crystal  space group  functional  result
SrLaZn2  P4/mmm  r2SCAN meta-GGA  mean Bader charge (Sr) 1.24 e; mean Bader charge (La) 1.15 e; mean Bader charge (Zn) -1.20 e
rhombohedral CsIn2NpI6  No. 146  r2SCAN+U  mean Bader charge (Cs) 0.85 e; mean Bader charge (In) 0.66 e; mean Bader charge (Np) 1.85 e; mean Bader charge (I) -0.67 e
tetragonal Sc5SnGe2  No. 140  r2SCAN meta-GGA  mean Bader charge (Sc) 1.35 e; mean Bader charge (Sn) -2.37 e; mean Bader charge (Ge) -2.07 e
rhombohedral vanadium diselenide  No. 160  r2SCAN+rVV10  mean Bader charge (V) 1.36 e; mean Bader charge (Se) -0.68 e
orthorhombic Ca4Ni4Si3  No. 63  r2SCAN meta-GGA  mean Bader charge (Ca) 1.33 e; mean Bader charge (Ni) -0.73 e; mean Bader charge (Si) -0.80 e
orthorhombic Lu2RuB6  No. 55  r2SCAN meta-GGA  mean Bader charge (Lu) 1.72 e; mean Bader charge (Ru) -0.03 e; mean Bader charge (B) -0.57 e
Rb2GeO3  P21/c  r2SCAN meta-GGA  mean Bader charge (Rb) 0.86 e; mean Bader charge (Ge) 2.38 e; mean Bader charge (O) -1.36 e
tetragonal Ca2Ir3PdSi4  No. 115  r2SCAN meta-GGA  mean Bader charge (Ca) 1.42 e; mean Bader charge (Ir) -2.00 e; mean Bader charge (Pd) -0.70 e; mean Bader charge (Si) 0.97 e
monoclinic RbAgMoBr6  No. 15  r2SCAN+U+rVV10  mean Bader charge (Rb) 0.87 e; mean Bader charge (Ag) 0.68 e; mean Bader charge (Mo) 1.57 e; mean Bader charge (Br) -0.52 e
rhombohedral InSnCl3  No. 161  r2SCAN+rVV10  mean Bader charge (In) 0.80 e; mean Bader charge (Sn) 1.30 e; mean Bader charge (Cl) -0.70 e
cubic Sr2Ir  No. 225  r2SCAN meta-GGA  mean Bader charge (Sr) 1.18 e; mean Bader charge (Ir) -2.36 e
orthorhombic Cs2SrMgSb2  No. 72  r2SCAN+rVV10  mean Bader charge (Cs) 0.69 e; mean Bader charge (Sr) 1.32 e; mean Bader charge (Mg) 1.50 e; mean Bader charge (Sb) -2.10 e
hexagonal AgCuAl2O4  No. 187  r2SCAN meta-GGA  mean Bader charge (Ag) 0.52 e; mean Bader charge (Cu) 0.57 e; mean Bader charge (Al) 2.59 e; mean Bader charge (O) -1.57 e
tetragonal FrPO2N2H4  No. 96  r2SCAN meta-GGA  mean Bader charge (Fr) 0.91 e; mean Bader charge (P) 3.74 e; mean Bader charge (O) -1.58 e; mean Bader charge (N) -1.59 e; mean Bader charge (H) 0.42 e
tetragonal Y4RuAu3  No. 123  r2SCAN meta-GGA  mean Bader charge (Y) 1.67 e; mean Bader charge (Ru) -1.74 e; mean Bader charge (Au) -1.65 e
monoclinic Zn2CrF6  No. 14  r2SCAN+U  mean Bader charge (Zn) 1.52 e; mean Bader charge (Cr) 1.60 e; mean Bader charge (F) -0.77 e